DFT results

Task: estimate the r2SCAN result for Pd6CuAg2 (Fmmm).
Answer: V_zz(Cu) -0.48 ×10²¹ V/m², EFG asymmetry (Cu) 0.31, magnitude of the Cu quadrupole coupling constant 2.56 MHz, highest Cu NQR frequency 1.30 MHz, V_zz(Ag) -2.03 ×10²¹ V/m² and EFG asymmetry (Ag) 0.11

Q: What does r2SCAN+rVV10 give for CdLiSb (F-43m)?
A: The average on-site force constant of Li is 25 N/m, the average on-site force constant of Cd is 65 N/m and the average on-site force constant of Sb is 104 N/m.

Task: estimate the TASK result for Ga2Al2P3As (P3m1).
Answer: strong optical absorption onset E_onset at 10 μm⁻¹ 3.637 eV, reflectance (589 nm) 23.61 %, n at 589 nm 2.891, 589 nm extinction coefficient 0.000, n at 193 nm 2.296 and 193 nm extinction coefficient 2.996

Q: What does HSE06 with spin–orbit coupling give for n-type carriers in chalcopyrite GaInP2 (I-42d)?
A: The Seebeck coefficient at 900 K and a carrier concentration of 1e+18 cm⁻³ is -471 μV/K, the Seebeck coefficient at 900 K and a carrier concentration of 1e+19 cm⁻³ is -303 μV/K and the Seebeck coefficient at 900 K and a carrier concentration of 1e+20 cm⁻³ is -225 μV/K.

Task: estimate the r2SCAN result for W2RhPt6 (C2/m).
Answer: mean imaginary dielectric constant ε₂ due to interband transitions at wavelengths of 800 to 2500 nm 69

Task: estimate the r2SCAN result for Pt16La7 (I-42m).
Answer: plasma energy 2.41 eV, RMS Fermi velocity 2.70 ×10⁵ m/s, ρ·λ 25.8 ×10⁻¹⁶ Ω m², lowest Drude plasma frequency 1.99 eV, max. plasma freq. 2.59 eV and resistivity–mean free path product along the best axis 22.6 ×10⁻¹⁶ Ω m²

Q: What does r2SCAN+U give for AlMnGeO5 (Pnnm)?
A: The E_f is -2.42 eV atom⁻¹.

Task: estimate the r2SCAN+rVV10 result for Np2TlK3Se6 (C2/m).
Answer: energy above the convex hull 31 meV/atom, cohesion energy 4.06 eV atom⁻¹, density 5.76 g cm⁻³ and spin-orbit-corrected formation energy per atom -1.429 eV atom⁻¹

Task: estimate the r2SCAN result for Ir2HfMg (P4/mmm).
Answer: shear modulus 81.7 GPa, Young modulus 214 GPa, Poisson's ratio ν 0.31, density 15.1 g cm⁻³, bulk modulus B 186 GPa and A^U 1.2

Q: What does r2SCAN give for Al2GaIn2Sb5 (Imm2)?
A: The lowest q = 0 optical phonon frequency ν_opt (minus sign if imaginary) is 38.58 cm⁻¹, the mean phonon thermal conductivity κ_ph at a temperature of 300 K is 14.69 W/(m K) and the average lattice thermal conductivity of the isotopically pure crystal at 300 K is 14.83 W/(m K).

Q: What does r2SCAN give for RaSrInSbO6 (F-43m)?
A: The V_zz(Ra) is 0.00 ×10²¹ V/m², the V_zz(Sr) is 0.00 ×10²¹ V/m², the V_zz(In) is 0.00 ×10²¹ V/m², the V_zz(Sb) is 0.00 ×10²¹ V/m², the V_zz(O) is 10.7 ×10²¹ V/m² and the EFG asymmetry (O) is 0.23.

Q: What does r2SCAN+U give for UTlCl4 (C2/c)?
A: The electron band mass is 0.33 mₑ.

Task: estimate the r2SCAN with spin–orbit coupling result for InCu2BS4 (I-4).
Answer: energy separation of the spin-split valence bands 32 meV and spin-splitting energy ΔE (CB) 0.00 meV

Q: What does r2SCAN+rVV10 with HSE06 band edges give for interstitial Se in Zn2TeSe (P3m1) (in the growth that favours it most) (remark: further charges may be stable)?
A: The formation energy in the 0 charge state with the Fermi level at the valence band maximum is 2.33 eV and the formation energy in the -2 charge state with the Fermi level at the valence band maximum is 5.04 eV.

Task: estimate the r2SCAN result for strontium peroxide (SrO2) (Cmcm).
Answer: relative energy E_rel (reference: C2/c structure) 55.56 meV/atom

Q: What does r2SCAN+rVV10 give for NaGdTe4 (P4/nbm)?
A: The total magnetic moment per atom is 0.00 Bohr magnetons per atom.

Q: What does r2SCAN give for InRuO3 (P63) (remark: the magnetic order is undecided)?
A: The total magnetic moment per atom is 0.07 Bohr magnetons per atom.

Task: estimate the r2SCAN result for IrRu2La5 (I4/mcm).
Answer: orbital-resolved DOS at E_F for La 5d (eV⁻¹ per La atom) 0.81, orbital-resolved DOS at E_F for La 4f (eV⁻¹ per La atom) 0.079, orbital-resolved DOS at E_F for Ru 4d (eV⁻¹ per Ru atom) 0.39 and orbital-resolved DOS at E_F for Ir 5d (eV⁻¹ per Ir atom) 0.32

Task: estimate the r2SCAN result for marcasite iron ditelluride.
Answer: one-dimensional rms displacement of Fe atoms at 298 K 0.061 angstrom and one-dimensional rms displacement of Te atoms at 298 K 0.063 angstrom

Task: estimate the r2SCAN result for Ga3Zn4AuSr2 (P-4m2).
Answer: maximum ρλ over the transport axes 22.1 ×10⁻¹⁶ Ω m²

Q: What does r2SCAN give for AlTaZrC (P-3m1)?
A: The L* value is 72, the a* (CIELAB colour) is 3, the yellowness (b*) is -1 and the CIELAB chroma is 3.

Q: What does r2SCAN+rVV10 give for CsCdInCl6 (P312)?
A: The magnitude of the Cl quadrupole coupling constant is 19.2 MHz and the highest Cl NQR frequency is 10.8 MHz.

Q: What does r2SCAN give for calcite-type gallium borate?
A: The (∂E_g/∂T)_V at 300 K is -0.78 meV/K, the explicit (electron-phonon) part of the zero-point shift of E_g is -628 meV and the electron-phonon renormalization of the band gap at 300 K (fixed lattice) is -745 meV.

Task: estimate the r2SCAN result for In4Co2Zr5 (Pbam).
Answer: orbital-resolved DOS at E_F for Zr 4d (eV⁻¹ per Zr atom) 0.44, orbital-resolved DOS at E_F for Co 3d (eV⁻¹ per Co atom) 0.25, orbital-resolved DOS at E_F for In 5s (eV⁻¹ per In atom) 0.012 and orbital-resolved DOS at E_F for In 5p (eV⁻¹ per In atom) 0.11

Q: What does r2SCAN with HSE06 band edges give for Cr on Y's site in Y3BiO3 (C2/m) (site 4i at 0.13 0 0.9) (remark: further charges may be stable)?
A: The (2−/−) charge transition level above the VBM is 0.26 eV and the (2−/−) charge transition level below the CBM is 0.45 eV.

Task: estimate the r2SCAN result for Ga4Pt2RhSr (R-3m).
Answer: L* value 78, a* (CIELAB colour) 0.00, yellowness (b*) 11 and CIELAB chroma 11

Q: What does r2SCAN+rVV10 give for the Fm-3m SrSe(100)/R-3m RbTbSe2(10-14) interface?
A: The interface separation energy is 0.919 J m⁻², the shortest nearest-neighbor distance across the interface is 2.95 angstrom and the interface dipole barrier is -0.136 eV.

Task: estimate the r2SCAN+SOC result for Pt2MoW (Pmm2).
Answer: density of states N(E) averaged over approximately E_F ± 0.2 eV 0.641 states/eV per atom and mean carrier speed at the Fermi energy 3.866 10⁵ m/s

Task: estimate the r2SCAN result for TaBa2N3 (Cmce).
Answer: electron effective mass m_n* (density of states) 0.93 mₑ, N_c at 300 K 2.2e+19 cm^-3, E_CB2 − E_CB1 0.22 eV, hole effective mass m_p* 1.9 mₑ, effective hole mass for density of states calculations 2.3 mₑ and N_v at 300 K 8.8e+19 cm^-3

Q: What does r2SCAN give for aluminum monoxycarbide (Al2CO) (Pna21) (T/K = 300)?
A: The cutoff frequency for 50% of the phonon heat transport is 152 cm⁻¹ and the cutoff frequency for 90% of the phonon heat transport is 333 cm⁻¹.

Q: What does HSE06 give for Ba2OTe (P4/nmm) ((001) biaxial strain, ε_∥ = -3%, ε_⊥ = 0)?
A: The strong optical absorption onset E_onset at 10 μm⁻¹ is 3.692 eV, the reflectance (589 nm) is 15.84 %, the n at 589 nm is 2.322, the 589 nm extinction coefficient is 0.000, the n at 193 nm is 2.087 and the 193 nm extinction coefficient is 1.512.

Task: estimate the r2SCAN result for Rh2WMg (Fm-3m).
Answer: first-step mass gain due to Mg uptake 3.9 %